Hf3SrBa2O9 (P-3m1) | OFR2 | volume of the unit cell (Z = 1): 211.4 Å³
Mo2Se5 (C2/m) | r2SCAN+rVV10 | volume of the unit cell: 1836 Å³ | number of atoms in the cell: 84
quadruple perovskite Mn4Cu3CaO12 | r2SCAN | volume of the unit cell: 370.4 Å³ | number of formula units Z: 2
Ca3La6BC2Ge3 (C2/m) | PBEsol | volume of the unit cell: 765.5 Å³ | number of atoms in the cell: 30
Y5GaSe5 (C2/m) | r2SCAN+rVV10 | volume of the unit cell: 577.7 Å³ | number of atoms in the cell: 22
Mo3BaO10 (P2_1/c) | HSE06 | volume of the unit cell (56 atoms): 795.8 Å³ | volume per atom: 14.21 Å³
IrTi5 (Cmmm) | PBEsol | volume of the unit cell (12 atoms): 186.8 Å³
TlTeF5 (Pm) | PBEsol | volume of the unit cell (Z = 1): 139.4 Å³
TaBiPb2O6 (Pmm2) | rev-vdW-DF2 | volume of the unit cell (10 atoms): 169.6 Å³
Mo3V2NbSi2 (C2) | r2SCAN | volume of the unit cell: 228.4 Å³ | number of formula units Z: 2
Ta2Cu2In (I4/mmm) | r2SCAN | volume of the unit cell: 166.7 Å³ | number of formula units Z: 2
Ga2IrCr (Fm-3m) | r2SCAN | volume of the unit cell (Z = 4): 224.8 Å³
In3PAs2 (Imm2) | PET-OMAD-S+D3(BJ) (machine-learned potential) | volume of the unit cell (12 atoms): 317.1 Å³
MnGe2O6 (Pnnm) | HSE06 | volume of the unit cell: 166.1 Å³ | number of formula units Z: 2
Na4MgIn3 (P-4m2) | r2SCAN | volume of the unit cell: 199.0 Å³ | number of formula units Z: 1
Al5Cu2Ce (Immm) | r2SCAN | volume of the unit cell (16 atoms): 275.7 Å³ | volume per atom: 17.23 Å³
body-centered cubic K | PET-MAD-S 1.6 (machine-learned potential) | volume of the unit cell (2 atoms): 150.8 Å³ | volume per atom: 75.40 Å³
Pd3Au2 (Immm) | MACE-MPA-0 (machine-learned potential) | volume of the unit cell: 165.1 Å³ | number of atoms in the cell: 10
Ni3CrV4 (P4/mmm) | PET-OMat-S (machine-learned potential) | volume of the unit cell (Z = 1): 97.93 Å³
CuLa3GeSe7 (P6_3) | r2SCAN+D3(BJ) | volume of the unit cell: 610.7 Å³ | number of atoms in the cell: 24
Nb3Rh (Pm-3n) | MACE-MPA-0 (machine-learned potential) | volume of the unit cell (Z = 2): 138.6 Å³
Rh6MoGe (P4/mmm) | vdW-DF3-opt1 | volume of the unit cell: 110.9 Å³ | number of formula units Z: 1 | volume per atom: 13.87 Å³
chalcopyrite GaAgS2 (I-42d) | r2SCAN+D4 | volume of the unit cell (Z = 4): 339.6 Å³ | volume per atom: 21.23 Å³
V2Au4O7 (P-3m1) | r2SCAN | volume of the unit cell: 176.8 Å³ | number of atoms in the cell: 13